First-principles data

According to r2SCAN, La2Pd2O5 [P4_2/m, tetragonal] has a mean electron mass of 1.50 electron masses.
According to HISS, a neutral Rh-on-Mo antisite (site 3 of 3) in Mo3Rh5 [Amm2, orthorhombic] (periodic cell with 32 atoms) has a density of states within about 0.4 eV of the Fermi level of 0.523 states/eV per atom.
According to r2SCAN, 14H-SiC (at a temperature of 300 K) has a frequency below which heat is carried (50%) of 185 cm-1 and a frequency below which heat is carried (90%) of 360 cm-1.
According to r²SCANh, LiEuPSe4 [Ama2] has a spin moment of Eu of 6.91 μB.
At the SevenNet-0 (machine-learned potential) level, ordered In0.6Ga0.4P0.8As0.2 [Imm2, orthorhombic] (remark: without LO-TO splitting) shows a top optical phonon of 322 cm⁻¹.
According to r2SCAN, cubic RbCdF3 [Pm-3m] (remark: has imaginary modes) has a most imaginary phonon frequency of -47 cm-1, a highest phonon frequency of 507 cm-1 and a highest longitudinal phonon frequency at gamma of 476 cm-1.
At the r2SCAN level, IrAuIn4 [P4/mmm, tetragonal] shows a shear modulus of 29.0 GPa, a Young's modulus of 79.0 GPa, a Poisson ratio of 0.36, a density of 10.5 g/cm³, a hydrostatic bulk modulus of 96.4 GPa and a universal anisotropy index of 0.03.
At the r²SCAN+rVV10 with HSE06 band edges level, Cl on the Se site in TeSe5 [C2, monoclinic] (Wyckoff 4c, x = 0.11, y = 0.62, z = 0.82) shows a zero phonon line (electron capture at charge +1) of 0.79 eV, a relaxation energy (electron capture at charge +1) of 0.52 eV, a mean phonon energy (electron capture at charge +1) of 9 meV, a lower bound on the Huang Rhys factor (electron capture at charge +1) of 60.8 and a classical barrier to nonradiative capture (electron capture at charge +1) of 0.03 eV.
According to r2SCAN, Ba3Zn4 [Cmcm, orthorhombic] has a shear modulus of 7.0 GPa, a Young's modulus of 18.9 GPa, a Poisson ratio of 0.35, a density of 5.17 g/cm³, a hydrostatic bulk modulus of 19.2 GPa and a universal anisotropy index of 4.4.
According to r²SCAN+rVV10, the Ta3N5(110)–Cr(110) interface (remark: this method failed its lab check) has a work of separation of 2.48 J/m², a work of adhesion (at most twice the metal's surface energy) of 2.48 J/m² and a contact angle of 102 degrees.
According to r²SCAN shifted to the HSE06 gap, Na5SrNbP4 [Cc, monoclinic] has a refractive index at long wavelengths of 2.58, an electronic permittivity of 6.66, a refractive index at 589 nm of 3.28, a birefringence at long wavelengths of 0.078, a birefringence at 589 nm of 0.210 and an onset of direct absorption at 1 per μm of 2.12 eV.
According to r2SCAN, Zr6In2N [P4/mmm, tetragonal] (+1% strain along [110], no Poisson relaxation) has a density of states within about 0.2 eV of the Fermi level of 0.940 states/eV per atom, an energy relative to the unstrained cell of 1.040 meV/atom and a uniaxial stress, positive in tension of 1.759 GPa.
According to r2SCAN, Na6O(SO4)2 [Fm-3m, cubic] has a volume of 13.1 Å³ per atom.
At the MS-B86bl level, C11b Ti2Pd shows a density of states within about 0.2 eV of the Fermi level of 0.595 states/eV per atom and a mean Fermi velocity of 4.379 10⁵ m/s.
At the r2SCAN level, Y8RuAu2 [C2/m, monoclinic] shows a states at the Fermi level per eV per atom of its element (Y 4d) of 0.65, a states at the Fermi level per eV per atom of its element (Ru 4d) of 0.21 and a states at the Fermi level per eV per atom of its element (Au 5d) of 0.065.
According to r2SCAN, La3RuAl3Si2 [P-62m, hexagonal] has a reflectance (450 nm) of 52 %, a reflectance (550 nm) of 52 %, a reflectance (633 nm) of 50 % and a reflectance (650 nm) of 50 %.
At the r²SCAN+rVV10 level, CsK2O [P-1] shows an elastic constant (C11) of 18.0 GPa, an elastic constant (C12) of 6.0 GPa, an elastic constant (C13) of 1.7 GPa, an elastic constant (C22) of 14.5 GPa, an elastic constant (C23) of 0.6 GPa and an elastic constant (C33) of 8.8 GPa.
At the PET-OMat-S (machine-learned potential) level, BeMg3SeS3 [Cm] shows a volume of 21.7 Å³ per atom.
At the PBEsol level, ZrTaSi [P-62m, hexagonal] shows a calculated band gap of 0.00 eV.
At the r²SCAN+rVV10 level, BiMnIn2Se6 [C2/c, monoclinic] shows a volume of 27.1 Å³ per atom.
At the r²SCAN+rVV10 level, a film of Zr3Ge(100) on SrPd5(10-10) shows a work of separation of 4.55 J/m², a shortest distance across of 2.43 Å and a contact potential of -1.92 eV.
According to r2SCAN, LiBi2PdO6 [R3, rhombohedral] has an energy above hull of 59 meV/atom, a cohesive energy of 3.85 eV/atom, a density of 8.31 g/cm³ and a formation energy with spin-orbit coupling of -1.025 eV/atom.
At the r2SCAN level, Cu2Al3 [P-3m1, trigonal] shows a nearest neighbours (Cu–Al) of 2.45 Å.
According to r2SCAN, Li6Sr3Ta2O11 [Pmma, orthorhombic] has a highest polar longitudinal frequency of 825 cm-1.